{"compound": "UCoNi", "space_group": "Imma", "method": "DFT (r2SCAN)", "unit-cell volume (Z = 4) [Å³]": 166.3}
{"compound": "Mn3NiH6", "space_group": "R-3m", "method": "DFT (r2SCAN)", "conventional cell volume (hexagonal axes, Z = 3) [Å³]": 213.6, "volume per atom [Å³]": 7.120}
{"compound": "Na2CdMnCl6", "space_group": "R3", "method": "rMS-RPBEl", "unit-cell volume (hexagonal axes) [Å³]": 761.9, "number of atoms in the cell": 30, "volume per atom [Å³]": 25.40}
{"compound": "NaPbSb", "space_group": "F-43m", "method": "WC", "cell volume [Å³]": 405.3, "number of atoms in the cell": 12}
{"compound": "NiIrCo2", "space_group": "F222", "method": "hybrid DFT (HSE06)", "cell volume V (Z = 4) [Å³]": 194.7}
{"compound": "K3Na3NiO4", "space_group": "P63mc", "method": "PBE+U", "volume of the conventional unit cell [Å³]": 369.6, "number of atoms in the cell": 22}
{"compound": "Sr2Pd6Ga", "space_group": "C2/m", "method": "hybrid DFT (HSE06)", "unit-cell volume [Å³]": 347.9, "number of atoms in the cell": 18}
{"compound": "In3TaO4", "space_group": "Imm2", "method": "DFT (PBEsol)", "unit cell volume [Å³]": 288.8, "number of atoms in the cell": 16, "volume per atom [Å³]": 18.05}
{"compound": "Ag2GeS3", "space_group": "Cm", "method": "DFT (PBEsol)", "volume of the conventional unit cell (Z = 4) [Å³]": 527.0, "volume per atom [Å³]": 21.96}
{"compound": "LaAcO2S", "space_group": "P3m1", "method": "r2SCAN+rVV10", "unit-cell volume (5 atoms) [Å³]": 103.8, "volume per atom [Å³]": 20.77}
{"compound": "MnFeCo3Ni3", "space_group": "P4mm", "method": "DFT (PBE)", "volume of the conventional unit cell [Å³]": 90.14, "number of formula units Z": 1}
{"compound": "AgCuGeTe3", "space_group": "P21/m", "method": "r2SCAN+rVV10", "cell volume V [Å³]": 294.5, "number of formula units Z": 2}
{"compound": "LaTaO4", "space_group": "P-4m2", "method": "SevenNet-l3i5 (machine-learned potential)", "unit cell volume [Å³]": 76.65, "number of formula units Z": 1}
{"compound": "Magnéli phase V5O9", "space_group": "P-1", "method": "hybrid DFT (HSE06)", "unit cell volume (Z = 2) [Å³]": 283.4, "volume per atom [Å³]": 10.12}
{"compound": "Ta2TiC3", "space_group": "I4/mmm", "method": "PET-OMat-S (machine-learned potential)", "unit cell volume [Å³]": 131.1, "number of formula units Z": 2, "volume per atom [Å³]": 10.92}
{"compound": "TaW2N3", "space_group": "R32", "method": "optB88-vdW", "conventional cell volume (hexagonal axes, Z = 3) [Å³]": 190.5}
{"compound": "Mo3Ir", "space_group": "Pmm2", "method": "DFT (PBE)", "unit cell volume [Å³]": 61.90, "number of atoms in the cell": 4}
{"compound": "WMo2N3", "space_group": "C2/m", "method": "LAK", "cell volume [Å³]": 247.5, "number of formula units Z": 4}
{"compound": "V2S3Se", "space_group": "Pm", "method": "rVV10", "unit-cell volume [Å³]": 110.9, "number of formula units Z": 1, "volume per atom [Å³]": 18.49}
{"compound": "Ba2Sr7CaMg2", "space_group": "I4mm", "method": "DFT (PBEsol)", "volume of the conventional unit cell [Å³]": 1122, "number of formula units Z": 2, "volume per atom [Å³]": 46.75}
{"compound": "TaMoSi2P2", "space_group": "P4mm", "method": "AM05", "conventional cell volume (6 atoms) [Å³]": 85.78}
{"compound": "Li14P2N6O3", "space_group": "P-3", "method": "DFT (PBEsol)", "conventional cell volume [Å³]": 219.4, "number of formula units Z": 1, "volume per atom [Å³]": 8.776}
{"compound": "M'-LuTaO4", "space_group": "P2/c", "method": "MACE-MPA-0+D3(BJ) (machine-learned potential)", "volume of the conventional unit cell [Å³]": 141.5, "number of atoms in the cell": 12}
{"compound": "ordered Mg0.125Cd0.25Zn0.625Te", "space_group": "P3m1", "method": "SevenNet-0 (machine-learned potential)", "cell volume (16 atoms) [Å³]": 508.5, "volume per atom [Å³]": 31.78}